First-principles data

## AlLa (Pm-3m), on the lattice of MgLa
BEEF-vdW results
density of states within about 0.2 eV of the Fermi energy: 0.514 states/eV per atom
average Fermi velocity: 4.396 10⁵ m/s
intraband plasma frequency ωp (isotropic average): 3.058 eV
ρ0λ averaged over transport directions: 28.87 10⁻¹⁶ Ω m²